Simulation summary

When Ac5TlAl5 intermetallic (space group P-6m2) is calculated with DFT-r2SCAN, the volume of the conventional unit cell (11 atoms) is 323.6 Å³.
We ran DFT-PBEsol on LaRu2SiP (space group I4mm) and found that its volume of the conventional unit cell (10 atoms) is 168.8 Å³.
We ran DFT-PBEsol on Ga2Al2N3P (space group Cm) and found that its volume of the conventional unit cell is 208.6 Å³, its number of atoms in the cell is 16 and its volume per atom is 13.04 Å³.
When manganese chromium telluride (MnCr3Te6) (space group R-3) is calculated with DFT-PBE, the volume of the conventional unit cell (hexagonal axes, 30 atoms) is 769.5 Å³.
We ran r²SCAN+rVV10 on manganese tantalum telluride (MnTaTe4) (space group C2/m) and found that its volume of the conventional unit cell is 333.7 Å³, its number of atoms in the cell is 12 and its volume per atom is 27.81 Å³.
We ran DFT (LDA) on calcium zinc bromide (CaZnBr2) (space group R-3m) (remark: doubtful: it relaxed to a cell whose proportions differ from the given one's by over 8%) and found that its volume of the conventional unit cell (hexagonal axes) is 375.8 Å³ and its number of atoms in the cell is 12.
We ran DFT (LDA) on potassium aluminum indium antimonide (K2AlInSb2) (space group Cm) and found that its volume of the conventional unit cell is 385.5 Å³ and its number of formula units Z is 2.
We ran optB88-vdW on zirconium niobium ruthenium silicide (ZrNb2RuSi4) (space group Pm) and found that its volume of the conventional unit cell (8 atoms) is 126.0 Å³ and its volume per atom is 15.75 Å³.
We ran DFT-r2SCAN on Ca3MgIn12 intermetallic (space group P4/mmm) and found that its volume of the conventional unit cell is 405.4 Å³ and its number of atoms in the cell is 16.
When Sc3Pd2Mg intermetallic (space group P4/mmm) is calculated with PET-OMat-S (machine-learned potential), the volume of the conventional unit cell (Z = 1) is 118.7 Å³.
When CdCl2 (space group R-3m) is calculated with PET-OMat-S+D3(BJ) (machine-learned potential), the volume of the conventional unit cell (hexagonal axes) is 226.8 Å³, the number of formula units Z is 3 and the volume per atom is 25.20 Å³.
When In2GaAl3N3As3 (space group Cm) is calculated with DFT-PBEsol, the volume of the conventional unit cell (Z = 2) is 429.9 Å³.
When indium bismuth tantalum oxide (InBiTa2O8) (space group P-1) is calculated with MACE-MPA-0 (machine-learned potential), the volume of the conventional unit cell is 316.3 Å³ and the number of formula units Z is 2.
When NbNi6In intermetallic (space group P4/mmm) is calculated with MACE-MPA-0 (machine-learned potential), the volume of the conventional unit cell is 101.8 Å³, the number of formula units Z is 1 and the volume per atom is 12.73 Å³.
When rubidium lithium thallium chloride (Rb3LiTl4Cl8) (space group C2/m) is calculated with r²SCAN+rVV10, the volume of the conventional unit cell is 1013 Å³ and the number of formula units Z is 2.
When MgZnSSe (space group R3m) is calculated with DFT-PBEsol, the volume of the conventional unit cell (hexagonal axes) is 220.6 Å³ and the number of formula units Z is 3.
We ran DFT-r2SCAN on Sc2Hf3Co2 intermetallic (space group P-1) and found that its volume of the conventional unit cell is 133.5 Å³ and its number of atoms in the cell is 7.
When sodium tantalum sulfide (NaTaS3) (space group C2/m) is calculated with DFT-r2SCAN, the volume of the conventional unit cell is 913.6 Å³ and the number of atoms in the cell is 40.
We ran DFT-PBEsol on CuIn3Sb2Se2 (space group P-4m2) and found that its volume of the conventional unit cell is 232.9 Å³ and its number of atoms in the cell is 8.
We ran DFT-HSE06 on PbCdZn2Se4 (space group P3m1) and found that its volume of the conventional unit cell (8 atoms) is 224.7 Å³.
We ran r²SCAN+rVV10 on Cs3Bi intermetallic (space group Fm-3m) and found that its volume of the conventional unit cell is 783.4 Å³ and its number of atoms in the cell is 16.
We ran DFT-r2SCAN on LiMn2(PO4)2 (space group P1) and found that its volume of the conventional unit cell is 138.6 Å³, its number of atoms in the cell is 13 and its volume per atom is 10.66 Å³.
When chromium boride (Cr3B4) (space group Immm) is calculated with r²SCAN+rVV10, the volume of the conventional unit cell is 112.1 Å³ and the number of formula units Z is 2.
When lead scandium telluride (PbSc3Te2) (space group Immm) is calculated with r²SCAN+rVV10, the volume of the conventional unit cell is 306.6 Å³ and the number of formula units Z is 2.
When GeS2 (space group Fdd2) is calculated with DFT-HSE06, the volume of the conventional unit cell (Z = 24) is 2077 Å³ and the volume per atom is 28.85 Å³.
When strontium zirconium lead oxide (Sr3Zr2PbO9) (space group P4/mmm) is calculated with SevenNet-l3i5 (machine-learned potential), the volume of the conventional unit cell (Z = 1) is 226.4 Å³.
We ran DFT-PBE on cesium cadmium bromide (CsCdBr3) (space group P6_3/mmc) and found that its volume of the conventional unit cell is 375.6 Å³ and its number of formula units Z is 2.
We ran DFT-r2SCAN on silver gold oxide (Ag3AuO4) (space group P-1) and found that its volume of the conventional unit cell is 119.2 Å³ and its number of atoms in the cell is 8.
We ran DFT-PBEsol on potassium thallium bromide (K2TlBr3) (space group Immm) and found that its volume of the conventional unit cell (Z = 2) is 422.9 Å³.
When AlB2-type MoB2 is calculated with PET-OMat-S (machine-learned potential), the volume of the conventional unit cell is 26.39 Å³ and the number of formula units Z is 1.
We ran DFT-r2SCAN on ZrCuAl intermetallic (space group P-62m) and found that its volume of the conventional unit cell (Z = 3) is 148.5 Å³.
We ran DFT-PBEsol on sodium silver chloride (Na2AgCl3) (space group Immm) and found that its volume of the conventional unit cell (12 atoms) is 255.5 Å³.